PBEsol run on SnGe₃ in I4̄2d finished: volume of the unit cell = 409.1 Å³, number of formula units Z = 4, volume per atom = 25.57 Å³
r2SCAN run on KMn₂Se₂ in Fmmm finished: unit cell volume (Z = 4) = 465.8 Å³
r2SCAN run on CaSn₂S₃ in P3̄m1 finished: volume of the conventional unit cell (6 atoms) = 146.6 Å³
PET-OMAD-S (machine-learned potential) run on Mg₂YPd₄Al in R3̄m finished: unit-cell volume (hexagonal axes, Z = 3) = 398.8 Å³, volume per atom = 16.62 Å³
PET-MAD-S 1.6 (machine-learned potential) run on HfZr₄C₄ in I4/m finished: cell volume (18 atoms) = 260.1 Å³, volume per atom = 14.45 Å³
PET-OMAD-S (machine-learned potential) run on ordered NaCl₀.₈I₀.₂ in P4/mmm finished: conventional cell volume = 251.1 Å³, number of atoms in the cell = 10
PET-OMAD-S (machine-learned potential) run on ZrSiGeC in R3m finished: unit cell volume (hexagonal axes, Z = 3) = 219.9 Å³, volume per atom = 18.33 Å³
r2SCAN run on MgBi₂HfO₆ in R3 finished: unit cell volume (hexagonal axes) = 406.5 Å³, number of atoms in the cell = 30
SevenNet-0 (machine-learned potential) run on Ba2InO3F in P4/nmm finished: unit cell volume = 254.7 Å³, number of atoms in the cell = 14, volume per atom = 18.20 Å³
PBEsol run on InGaAlP₃ in C222₁ finished: conventional cell volume = 523.8 Å³, number of atoms in the cell = 24
HSE06 run on InGa₅B₂P₈ in R3m finished: cell volume (hexagonal axes, 48 atoms) = 900.9 Å³
LDA run on wurtzite CdTe in P6₃mc finished: unit-cell volume (Z = 2) = 133.9 Å³, volume per atom = 33.48 Å³